Simulation summary

## Ga2AgAsSe2 [I-4m2], p-type carriers
HSE06+SOC results
Seebeck coefficient at 300 K (doping 1e+18 per cm³): 423 μV/K
Seebeck coefficient at 300 K (doping 1e+19 per cm³): 254 μV/K
Seebeck coefficient at 300 K (doping 1e+20 per cm³): 137 μV/K
Seebeck coefficient at 300 K (doping 1e+21 per cm³): 49 μV/K

## In2CuAgS4 [I-4], free carriers (electrons)
r2SCAN+SOC results
remark: The undoped crystal's own electrons and holes change the coefficient by 10 μV/K or more up to 10¹⁸ per cm³ at 600 K and up to 10¹⁹ at 900 K, and the second set's often at heavier doping and lower temperature too. Those values hang on the gap, and on giving electrons and holes the same relaxation time. r2SCAN usually makes a gap too narrow. HSE06 gives these bands a gap of 1.26 eV
Seebeck coefficient at 300 K (doping 1e+18 per cm³): -208 μV/K
Seebeck coefficient at 300 K (doping 1e+19 per cm³): -73 μV/K
Seebeck coefficient at 300 K (doping 1e+20 per cm³): -25 μV/K

## SiO2 (silicon(IV) oxide) [P6222], free carriers (electrons)
HSE06+SOC results
Seebeck coefficient at 300 K (doping 1e+18 per cm³): -410 μV/K
Seebeck coefficient at 300 K (doping 1e+19 per cm³): -219 μV/K
Seebeck coefficient at 300 K (doping 1e+20 per cm³): -72 μV/K

## Ag2SiS3 [P21/c], holes
HSE06+SOC results
Seebeck coefficient at 300 K (doping 1e+18 per cm³): 619 μV/K
Seebeck coefficient at 300 K (doping 1e+19 per cm³): 421 μV/K
Seebeck coefficient at 300 K (doping 1e+20 per cm³): 229 μV/K
Seebeck coefficient at 300 K (doping 1e+21 per cm³): 78 μV/K

## delafossite copper(I) gallium oxide, free carriers (electrons)
HSE06+SOC results
Seebeck coefficient at 300 K (doping 1e+18 per cm³): -398 μV/K
Seebeck coefficient at 300 K (doping 1e+19 per cm³): -208 μV/K
Seebeck coefficient at 300 K (doping 1e+20 per cm³): -65 μV/K

## BeSnN2 [Pna21], electrons
r2SCAN+SOC results
Seebeck coefficient at 300 K (doping 1e+18 per cm³): -306 μV/K
Seebeck coefficient at 300 K (doping 1e+19 per cm³): -131 μV/K
Seebeck coefficient at 300 K (doping 1e+20 per cm³): -36 μV/K

## BaCu2S2 [I4/mmm], electrons
HSE06+SOC results
Seebeck coefficient at 300 K (doping 1e+18 per cm³): -420 μV/K
Seebeck coefficient at 300 K (doping 1e+19 per cm³): -230 μV/K
Seebeck coefficient at 300 K (doping 1e+20 per cm³): -89 μV/K

## ScSe2 [C2/m], p-type carriers
r2SCAN+SOC results
remark: The undoped crystal's own electrons and holes change the coefficient by 10 μV/K or more up to 10¹⁹ per cm³ at 600 K and up to 10¹⁹ at 900 K, and the second set's often at heavier doping and lower temperature too. Those values hang on the gap, and on giving electrons and holes the same relaxation time. r2SCAN usually makes a gap too narrow. HSE06 gives these bands a gap of 0.87 eV
Seebeck coefficient at 300 K (doping 1e+18 per cm³): 438 μV/K
Seebeck coefficient at 300 K (doping 1e+19 per cm³): 245 μV/K
Seebeck coefficient at 300 K (doping 1e+20 per cm³): 90 μV/K
Seebeck coefficient at 300 K (doping 1e+21 per cm³): 38 μV/K

## Al2La6GeS14 [P3], p-type carriers
r2SCAN+SOC results
Seebeck coefficient at 300 K (doping 1e+18 per cm³): 495 μV/K
Seebeck coefficient at 300 K (doping 1e+19 per cm³): 301 μV/K
Seebeck coefficient at 300 K (doping 1e+20 per cm³): 139 μV/K
Seebeck coefficient at 300 K (doping 1e+21 per cm³): 43 μV/K

## Ca2PdP2O8 [C2/m], p-type carriers
r2SCAN+SOC results
remark: The holes are so heavy that they may hop rather than move in bands, which the calculation assumes
Seebeck coefficient at 300 K (doping 1e+18 per cm³): 775 μV/K
Seebeck coefficient at 300 K (doping 1e+19 per cm³): 577 μV/K
Seebeck coefficient at 300 K (doping 1e+20 per cm³): 377 μV/K
Seebeck coefficient at 300 K (doping 1e+21 per cm³): 171 μV/K

## AlCdSbS [R3m], p-type carriers
r2SCAN+SOC results
remark: The undoped crystal's own electrons and holes change the coefficient by 10 μV/K or more up to 10¹⁸ per cm³ at 600 K and up to 10¹⁹ at 900 K, and the second set's often at heavier doping and lower temperature too. Those values hang on the gap, and on giving electrons and holes the same relaxation time. r2SCAN usually makes a gap too narrow. HSE06 gives these bands a gap of 0.83 eV
Seebeck coefficient at 300 K (doping 1e+18 per cm³): 376 μV/K
Seebeck coefficient at 300 K (doping 1e+19 per cm³): 192 μV/K
Seebeck coefficient at 300 K (doping 1e+20 per cm³): 72 μV/K
Seebeck coefficient at 300 K (doping 1e+21 per cm³): 29 μV/K

## BiCd2O6As [Cmc21], free carriers (electrons)
r2SCAN+SOC results
Seebeck coefficient at 300 K (doping 1e+18 per cm³): -589 μV/K
Seebeck coefficient at 300 K (doping 1e+19 per cm³): -391 μV/K
Seebeck coefficient at 300 K (doping 1e+20 per cm³): -202 μV/K
Seebeck coefficient at 300 K (doping 1e+21 per cm³): -44 μV/K

## Ti2CaO5 [Pbam], p-type carriers
r2SCAN+SOC results
Seebeck coefficient at 300 K (doping 1e+18 per cm³): 760 μV/K
Seebeck coefficient at 300 K (doping 1e+19 per cm³): 562 μV/K
Seebeck coefficient at 300 K (doping 1e+20 per cm³): 366 μV/K
Seebeck coefficient at 300 K (doping 1e+21 per cm³): 180 μV/K

## In2SiTe [I-42d], p-type carriers
r2SCAN+SOC results
remark: The undoped crystal's own electrons and holes change the coefficient by 10 μV/K or more up to 10¹⁸ per cm³ at 900 K, and the second set's often at heavier doping and lower temperature too. Those values hang on the gap, and on giving electrons and holes the same relaxation time. r2SCAN usually makes a gap too narrow. HSE06 gives these bands a gap of 0.98 eV
Seebeck coefficient at 300 K (doping 1e+18 per cm³): 396 μV/K
Seebeck coefficient at 300 K (doping 1e+19 per cm³): 229 μV/K
Seebeck coefficient at 300 K (doping 1e+20 per cm³): 106 μV/K
Seebeck coefficient at 300 K (doping 1e+21 per cm³): 38 μV/K

## chalcopyrite In0.5Ga0.5P, free carriers (electrons)
r2SCAN+SOC results
Seebeck coefficient at 300 K (doping 1e+18 per cm³): -212 μV/K
Seebeck coefficient at 300 K (doping 1e+19 per cm³): -73 μV/K
Seebeck coefficient at 300 K (doping 1e+20 per cm³): -101 μV/K

## NaBrO2·3H2O [P-1], free carriers (electrons)
HSE06+SOC results
Seebeck coefficient at 300 K (doping 1e+18 per cm³): -637 μV/K
Seebeck coefficient at 300 K (doping 1e+19 per cm³): -439 μV/K
Seebeck coefficient at 300 K (doping 1e+20 per cm³): -242 μV/K
Seebeck coefficient at 300 K (doping 1e+21 per cm³): -68 μV/K